| Crystal | Symmetry | Method | Total magnetic moment [μB/formula unit] |
|---|---|---|---|
| GdRh3 | R-3m | r²SCAN | 6.9 |
| Sc3CoPt2 | P4/mmm | PBEsol+SOC | 0.39 |